Computed values

At the r2SCAN with HSE06 band edges level, a native O interstitial (O_i) in barium metasilicate [P2_12_12_1, No. 19] shows a donor level (+1/0) above Ev of 1.05 eV, a donor level (+1/0) below Ec of 5.33 eV, an acceptor level (0/-1) above Ev of 2.97 eV and an acceptor level (0/-1) below Ec of 3.41 eV.
According to r2SCAN with HSE06 band edges, Sm incorporated on the La sublattice (Sm_La) in LaO12Y7 [C2/c, No. 15] (remark: 4f levels left out) has an acceptor level (0/-1) above Ev of 5.23 eV and an acceptor level (0/-1) below Ec of 0.34 eV.
According to r2SCAN+rVV10 with HSE06 band edges, a S antisite on the Sb site (S_Sb) in stibnite antimony(III) sulfide (4c (0.03, 0.25, 0.17)) (remark: further charges may be stable) has a transition level (+1/-1) above Ev of 0.58 eV and a transition level (+1/-1) below Ec of 1.25 eV.
According to r2SCAN+rVV10 with HSE06 band edges, Se vacancy in Hg2P2Se6 [C2/c] (site 8f at 0.21 0.11 0.16) has a transition level (0/-2) above Ev of 1.74 eV and a transition level (0/-2) below Ec of 0.15 eV.
At the HSE06 level, the K vacancy (V_K) in KLi4NbO5 [P-1, No. 2] (remark: further charges may be stable) shows an acceptor level (0/-1) above Ev of 0.67 eV and an acceptor level (0/-1) below Ec of 4.93 eV.
At the DD-RSH-CAM level, the N vacancy (V_N) in Mg4N4Ti [P-1, No. 2] (lattice site 2i, frac. coords [0.34, 0.32, 0.53]) shows a triple donor level (+3/+2) above Ev of 0.73 eV, a triple donor level (+3/+2) below Ec of 2.52 eV, a double donor level (+2/+1) above Ev of 1.54 eV, a double donor level (+2/+1) below Ec of 1.71 eV, a donor level (+1/0) above Ev of 3.00 eV and a donor level (+1/0) below Ec of 0.25 eV.
At the HSE06 level, a pair made of a P antisite on the In site and a P antisite on the In site (P_In–P_In) in ZB indium monophosphide shows a transition level (+2/0) above Ev of 1.13 eV, a transition level (+2/0) below Ec of 0.22 eV, a transition level (0/-2) above Ev of 1.29 eV and a transition level (0/-2) below Ec of 0.06 eV.
At the HSE06 level, a Sc antisite on the Bi site (Sc_Bi) in monoclinic bismuth scandium oxide shows a transition level (0/-2) above Ev of 3.65 eV and a transition level (0/-2) below Ec of 0.24 eV.
At the r2SCAN with HSE06 band edges level, the O vacancy (V_O) in gamma-calcium orthosilicate (Wyckoff position 8d at (0.16, 0.56, 0.3)) (remark: further charges may be stable) shows a double donor level (+2/+1) above Ev of 3.23 eV, a double donor level (+2/+1) below Ec of 2.69 eV, a donor level (+1/0) above Ev of 3.25 eV and a donor level (+1/0) below Ec of 2.68 eV.
According to r2SCAN with HSE06 band edges, Al incorporated on the Ge sublattice (Al_Ge) in As2GeO4 [P2_1/c, No. 14] has a donor level (+1/0) above Ev of 2.22 eV and a donor level (+1/0) below Ec of 1.76 eV.
According to HSE06, the H vacancy (V_H) in C6H5Cl2NaO4S [P2_1/c, No. 14] (4e site (0.26, 0.67, 0.75)) has an acceptor level (0/-1) above Ev of 3.30 eV and an acceptor level (0/-1) below Ec of 1.49 eV.
According to HSE06, interstitial Li in LiSbF6 [R-3] (remark: further charges may be stable) has a donor level (+1/0) above Ev of 6.54 eV and a donor level (+1/0) below Ec of 1.22 eV.
According to r2SCAN with HSE06 band edges, Li incorporated on the Zn sublattice (Li_Zn) in BeO4Zn3 [Pmn2_1, No. 31] (Wyckoff position 2a (0, 0.15, 0)) (remark: further charges may be stable) has an acceptor level (0/-1) above Ev of 0.67 eV and an acceptor level (0/-1) below Ec of 2.82 eV.
According to HSE06, Ga incorporated on the Si sublattice (Ga_Si) in alpha-trisilicon tetranitride (6c (0.09, 0.83, 0.29)) (remark: further charges may be stable) has an acceptor level (0/-1) above Ev of 0.79 eV and an acceptor level (0/-1) below Ec of 5.35 eV.
At the r2SCAN with HSE06 band edges level, Li incorporated on the Hg sublattice (Li_Hg) in Cu2HgIn2S5 [Cm, No. 8] shows an acceptor level (0/-1) above Ev of 0.41 eV and an acceptor level (0/-1) below Ec of 0.33 eV.
At the HSE06 level, the O vacancy (V_O) in strontium orthogermanate [Pna2_1, No. 33] (Wyckoff position 4a (0.25, 0.51, 0.36)) (remark: further charges may be stable) shows a transition level (+2/0) above Ev of 3.03 eV and a transition level (+2/0) below Ec of 2.44 eV.
According to HSE06, C on O's site in amorphous Y2O3 (mean over sites) (remark: this method failed its lab check; a learned potential made the glass) has a double acceptor level (-1/-2) above Ev of 3.62 eV, a double acceptor level (-1/-2) below Ec of 1.57 eV, a transition level (+2/0) above Ev of 3.20 eV, a transition level (+2/0) below Ec of 2.00 eV, a transition level (+1/-1) above Ev of 3.47 eV and a transition level (+1/-1) below Ec of 1.72 eV.
At the HSE06 level, Li incorporated on the Zn sublattice (Li_Zn) in GaLa3Se7Zn [P6_3, No. 173] shows an acceptor level (0/-1) above Ev of 0.03 eV and an acceptor level (0/-1) below Ec of 2.42 eV.
At the HSE06 level, B incorporated on the Si site (B_Si) in a-Hf2Si2N2O5 (averaged over sites) (remark: this method failed its lab check in oxides; a learned potential made the glass) shows an acceptor level (0/-1) above Ev of 0.99 eV and an acceptor level (0/-1) below Ec of 3.40 eV.
According to r2SCAN with HSE06 band edges, the S vacancy (V_S) in ordered Mg0.75Hg0.25S [Pmn2_1, No. 31] (4b (0.24, 0.34, 0.13)) (remark: further charges may be stable) has a transition level (+2/0) above Ev of 1.61 eV and a transition level (+2/0) below Ec of 1.61 eV.
At the HSE06 level, Ca on Zr's site next to Si on Zr's site in monoclinic ZrO2 [P21/c] (remark: some electrons of Ca_Zr–Si_Zr(-3) may be the host's own) shows a triple acceptor level (-2/-3) above Ev of 5.14 eV and a triple acceptor level (-2/-3) below Ec of 0.07 eV.
At the r2SCAN level, Ca incorporated on the Hf site (Ca_Hf) in a-HfSiO4 (averaged over sites) (remark: the same calculation in HSE06 failed its lab check; a learned potential made the glass) shows an acceptor level (0/-1) above Ev of 1.03 eV, a double acceptor level (-1/-2) above Ev of 1.00 eV and a transition level (0/-2) above Ev of 1.01 eV.
At the HSE06 level, the F vacancy (V_F) in t-aluminum trifluoride (on the 8j site with fractional coordinates 0.12, 0.12, 0.09) (remark: further charges may be stable) shows a transition level (+1/-1) above Ev of 7.59 eV and a transition level (+1/-1) below Ec of 2.43 eV.
At the DD-RSH-CAM level, Zn incorporated on the Li sublattice (Zn_Li) in beta-lithium orthophosphate (4b (0.25, 0.33, 0.5)) shows a transition level (+1/-1) above Ev of 8.34 eV and a transition level (+1/-1) below Ec of 2.59 eV.